DFT results

orthorhombic Mn$_{2}$S$_{4}$Sn in Cmmm, absolute temperature 300 K by DFT-r2SCAN → lattice thermal conductivity κ$_{L}$ of an individual 100 nm crystallite along the a axis 1.4 W/(m·K), b-axis lattice thermal conductivity of a single 100 nm grain 1.6 W/(m·K), intragranular κ$_{lat}$ along the c axis (grain size 100 nm) 2.7 W/(m·K)
monoclinic B$_{2}$BaS$_{4}$ in Cc, absolute temperature 300 K by DFT-r2SCAN → lattice thermal conductivity κ$_{L}$ of an individual 100 nm crystallite along the a axis 0.92 W/(m·K), b-axis lattice thermal conductivity of a single 100 nm grain 0.64 W/(m·K), intragranular κ$_{lat}$ along the c axis (grain size 100 nm) 2.1 W/(m·K)
rhombohedral AlN in R3m, absolute temperature 600 K by DFT-r2SCAN → lattice thermal conductivity κ$_{L}$ of an individual 100 nm crystallite along the a axis 57 W/(m·K), b-axis lattice thermal conductivity of a single 100 nm grain 57 W/(m·K), intragranular κ$_{lat}$ along the c axis (grain size 100 nm) 41 W/(m·K)
Sr3Ga2As4 in C2/c, at 300 K by r2SCAN+rVV10 → lattice thermal conductivity κ$_{L}$ of an individual 100 nm crystallite along the a axis 1.2 W/(m·K), b-axis lattice thermal conductivity of a single 100 nm grain 1.5 W/(m·K), intragranular κ$_{lat}$ along the c axis (grain size 100 nm) 1.2 W/(m·K)
monoclinic O$_{14}$RhSi$_{2}$Sr$_{8}$ in C2, absolute temperature 300 K by DFT-r2SCAN → lattice thermal conductivity κ$_{L}$ of an individual 100 nm crystallite along the a axis 0.97 W/(m·K), b-axis lattice thermal conductivity of a single 100 nm grain 0.98 W/(m·K), intragranular κ$_{lat}$ along the c axis (grain size 100 nm) 0.85 W/(m·K)
K2ZnSiSe4 in Fddd, at 300 K by r2SCAN+rVV10 → lattice thermal conductivity κ$_{L}$ of an individual 100 nm crystallite along the a axis 0.97 W/(m·K), b-axis lattice thermal conductivity of a single 100 nm grain 0.32 W/(m·K), intragranular κ$_{lat}$ along the c axis (grain size 100 nm) 0.36 W/(m·K)
SrFe2(SO3)4 in P2/m, at 600 K by r2SCAN+U → lattice thermal conductivity κ$_{L}$ of an individual 100 nm crystallite along the a axis 1.3 W/(m·K), b-axis lattice thermal conductivity of a single 100 nm grain 2.2 W/(m·K), intragranular κ$_{lat}$ along the c axis (grain size 100 nm) 1.2 W/(m·K)
Ca2VO4Cl in Pbcm, at 300 K by DFT-r2SCAN → lattice thermal conductivity κ$_{L}$ of an individual 100 nm crystallite along the a axis 1.5 W/(m·K), b-axis lattice thermal conductivity of a single 100 nm grain 2.5 W/(m·K), intragranular κ$_{lat}$ along the c axis (grain size 100 nm) 1.7 W/(m·K)
monoclinic CsLuO$_{8}$W$_{2}$ in P2/c, absolute temperature 600 K by DFT-r2SCAN → lattice thermal conductivity κ$_{L}$ of an individual 100 nm crystallite along the a axis 0.51 W/(m·K), b-axis lattice thermal conductivity of a single 100 nm grain 1.1 W/(m·K), intragranular κ$_{lat}$ along the c axis (grain size 100 nm) 1.8 W/(m·K)
quartz-type AlAsO$_{4}$, absolute temperature 600 K by DFT-r2SCAN → lattice thermal conductivity κ$_{L}$ of an individual 100 nm crystallite along the a axis 1.6 W/(m·K), b-axis lattice thermal conductivity of a single 100 nm grain 1.6 W/(m·K), intragranular κ$_{lat}$ along the c axis (grain size 100 nm) 2.9 W/(m·K)
orthorhombic CuLaO$_{3}$ in Ama2, absolute temperature 600 K by DFT-r2SCAN → lattice thermal conductivity κ$_{L}$ of an individual 100 nm crystallite along the a axis 4.3 W/(m·K), b-axis lattice thermal conductivity of a single 100 nm grain 2.9 W/(m·K), intragranular κ$_{lat}$ along the c axis (grain size 100 nm) 2.5 W/(m·K)
orthorhombic AlAs$_{3}$Ba$_{3}$ in Cmce, absolute temperature 300 K by r2SCAN+rVV10 → lattice thermal conductivity κ$_{L}$ of an individual 100 nm crystallite along the a axis 0.79 W/(m·K), b-axis lattice thermal conductivity of a single 100 nm grain 0.81 W/(m·K), intragranular κ$_{lat}$ along the c axis (grain size 100 nm) 0.82 W/(m·K)
orthorhombic GePtS in Pca2$_{1}$, absolute temperature 300 K by DFT-r2SCAN → lattice thermal conductivity κ$_{L}$ of an individual 100 nm crystallite along the a axis 10 W/(m·K), b-axis lattice thermal conductivity of a single 100 nm grain 7.9 W/(m·K), intragranular κ$_{lat}$ along the c axis (grain size 100 nm) 11 W/(m·K)
orthorhombic BFeO$_{3}$ in Pnma, absolute temperature 300 K by r2SCAN+U → lattice thermal conductivity κ$_{L}$ of an individual 100 nm crystallite along the a axis 7.6 W/(m·K), b-axis lattice thermal conductivity of a single 100 nm grain 7.9 W/(m·K), intragranular κ$_{lat}$ along the c axis (grain size 100 nm) 7.1 W/(m·K)
monoclinic O$_{7}$Si$_{2}$SrZr in P2$_{1}$/c, absolute temperature 600 K by DFT-r2SCAN → lattice thermal conductivity κ$_{L}$ of an individual 100 nm crystallite along the a axis 1.9 W/(m·K), b-axis lattice thermal conductivity of a single 100 nm grain 1.4 W/(m·K), intragranular κ$_{lat}$ along the c axis (grain size 100 nm) 1.8 W/(m·K)
Ca6Se5S in C2/m, at 600 K by r2SCAN+rVV10 → lattice thermal conductivity κ$_{L}$ of an individual 100 nm crystallite along the a axis 3.4 W/(m·K), b-axis lattice thermal conductivity of a single 100 nm grain 3.2 W/(m·K), intragranular κ$_{lat}$ along the c axis (grain size 100 nm) 3.4 W/(m·K)
CuAl3Se5 in P1, at 300 K by DFT-r2SCAN → lattice thermal conductivity κ$_{L}$ of an individual 100 nm crystallite along the a axis 2.3 W/(m·K), b-axis lattice thermal conductivity of a single 100 nm grain 2.6 W/(m·K), intragranular κ$_{lat}$ along the c axis (grain size 100 nm) 2.2 W/(m·K)
orthorhombic CoS$_{3}$TlU in Cmcm, absolute temperature 300 K by DFT-r2SCAN → lattice thermal conductivity κ$_{L}$ of an individual 100 nm crystallite along the a axis 1.2 W/(m·K), b-axis lattice thermal conductivity of a single 100 nm grain 0.19 W/(m·K), intragranular κ$_{lat}$ along the c axis (grain size 100 nm) 1.3 W/(m·K)
triclinic AsCaP$_{2}$ in P$\bar{1}$, absolute temperature 300 K by DFT-r2SCAN → lattice thermal conductivity κ$_{L}$ of an individual 100 nm crystallite along the a axis 3.4 W/(m·K), b-axis lattice thermal conductivity of a single 100 nm grain 2.0 W/(m·K), intragranular κ$_{lat}$ along the c axis (grain size 100 nm) 3.4 W/(m·K)
orthorhombic AuLaO$_{2}$ in Immm, absolute temperature 600 K by DFT-r2SCAN → lattice thermal conductivity κ$_{L}$ of an individual 100 nm crystallite along the a axis 2.6 W/(m·K), b-axis lattice thermal conductivity of a single 100 nm grain 2.5 W/(m·K), intragranular κ$_{lat}$ along the c axis (grain size 100 nm) 4.2 W/(m·K)
rhombohedral CrMoO$_{3}$ in R$\bar{3}$, absolute temperature 300 K by r2SCAN+U → lattice thermal conductivity κ$_{L}$ of an individual 100 nm crystallite along the a axis 14 W/(m·K), b-axis lattice thermal conductivity of a single 100 nm grain 14 W/(m·K), intragranular κ$_{lat}$ along the c axis (grain size 100 nm) 16 W/(m·K)
triclinic CuO$_{8}$W$_{2}$Zn in P1, absolute temperature 600 K by DFT-r2SCAN → lattice thermal conductivity κ$_{L}$ of an individual 100 nm crystallite along the a axis 1.9 W/(m·K), b-axis lattice thermal conductivity of a single 100 nm grain 2.8 W/(m·K), intragranular κ$_{lat}$ along the c axis (grain size 100 nm) 1.5 W/(m·K)
RbEuO2 in R-3m, at 300 K by DFT-r2SCAN → lattice thermal conductivity κ$_{L}$ of an individual 100 nm crystallite along the a axis 6.4 W/(m·K), b-axis lattice thermal conductivity of a single 100 nm grain 6.4 W/(m·K), intragranular κ$_{lat}$ along the c axis (grain size 100 nm) 2.8 W/(m·K)
monoclinic MgO$_{6}$Si$_{2}$V in C2/c, absolute temperature 600 K by r2SCAN+U → lattice thermal conductivity κ$_{L}$ of an individual 100 nm crystallite along the a axis 3.5 W/(m·K), b-axis lattice thermal conductivity of a single 100 nm grain 3.0 W/(m·K), intragranular κ$_{lat}$ along the c axis (grain size 100 nm) 5.4 W/(m·K)
olivine CoO$_{4}$P, absolute temperature 600 K by r2SCAN+U → lattice thermal conductivity κ$_{L}$ of an individual 100 nm crystallite along the a axis 3.0 W/(m·K), b-axis lattice thermal conductivity of a single 100 nm grain 2.6 W/(m·K), intragranular κ$_{lat}$ along the c axis (grain size 100 nm) 2.9 W/(m·K)
orthorhombic HfO$_{5}$Y$_{2}$ in Pnma, absolute temperature 300 K by DFT-r2SCAN → lattice thermal conductivity κ$_{L}$ of an individual 100 nm crystallite along the a axis 2.5 W/(m·K), b-axis lattice thermal conductivity of a single 100 nm grain 6.2 W/(m·K), intragranular κ$_{lat}$ along the c axis (grain size 100 nm) 2.6 W/(m·K)